Within r2SCAN meta-GGA, TaNbNi in P4/nmm is found to have a reflectance (589 nm) of 60.30 %, a n(589 nm) of 3.606, an imaginary part of the refractive index at 589 nm of 3.888, a n(193 nm) of 1.311 and an imaginary part of the refractive index at 193 nm of 2.915.
ordered Cu3Ge0.5Si0.5 in P4/mmm, no. 123 was studied in r2SCAN meta-GGA, where its V/N equals 12 Å³ per atom.
Within HSE06 hybrid DFT, C11H10Cl2N2O9 in P2_12_12, no. 18 is found to have a theoretical smallest direct band-gap energy E_g,dir of 4.47 eV and a theoretical E_g (with SOC) of 4.45 eV.
The (112) facet of HgCu2SiSe4 in I-42m, no. 121 (outermost layer Se, subsurface Cu2HgSi, from the bulk band edges) was studied in HSE06 hybrid DFT, where its surface EA equals 5.6 eV.
Within r2SCAN meta-GGA, Sc4YN5 in R-3m, no. 166 is found to have a theoretical E_gap of 0.3 eV.
antiperovskite Na3OCl was studied in r2SCAN meta-GGA, where its sodium electric field gradient (V_zz) equals -4.82 ×10²¹ V/m², its asymmetry parameter of the electric field gradient at Na equals 0.00, its absolute value of eQV_zz/h at the sodium nucleus equals 12.1 MHz, its highest NQR transition frequency for Na equals 6.06 MHz, its oxygen electric field gradient (V_zz) equals 0.00 ×10²¹ V/m² and its chlorine electric field gradient (V_zz) equals 0.00 ×10²¹ V/m².
AuSnSe in Pnma was studied in r2SCAN+rVV10, where its nearest-neighbour bond length d(Au–Sn) equals 2.68 angstrom and its nearest-neighbour bond length d(Au–Se) equals 2.69 angstrom.
Within r2SCAN meta-GGA, Y3Ga3Al in C2/m is found to have an elastic constant C11 of 140 GPa, an elastic constant C12 of 54.2 GPa, an elastic constant C13 of 35.8 GPa, an elastic constant C22 of 132 GPa, an elastic constant C23 of 45.2 GPa and an elastic constant C33 of 145 GPa.
Within r2SCAN + spin-orbit coupling, electron carriers in tungsten dioxydifluoride in Cmcm, no. 63 is found to have a Seebeck coefficient (1e+18 cm⁻³ doping, 300 K) of -584 μV K⁻¹, a Seebeck coefficient (1e+19 cm⁻³ doping, 300 K) of -386 μV K⁻¹, a Seebeck coefficient (1e+20 cm⁻³ doping, 300 K) of -189 μV K⁻¹ and a Seebeck coefficient (1e+21 cm⁻³ doping, 300 K) of -35 μV K⁻¹.
Within r2SCAN meta-GGA, Ag2ZnSiSe4 in I-4 (at 300 K) is found to have a κ_L along a in a single 100 nm grain of 0.55 W/m·K, a b-axis κ_ph within one 100 nm crystallite of 0.55 W/m·K and a single-grain lattice thermal conductivity κ_l (c axis, 100 nm grain) of 0.42 W/m·K.
Within r2SCAN meta-GGA, Y4GePS2 in P2/m is found to have a V/N of 23 Å³ per atom.
Al3AgPd2 in P4/mmm, no. 123 was studied in r2SCAN meta-GGA, where its ⟨V_Bader⟩(Pd) equals 22.3 Å^3, its ⟨V_Bader⟩(Ag) equals 21.1 Å^3 and its ⟨V_Bader⟩(Al) equals 7.7 Å^3.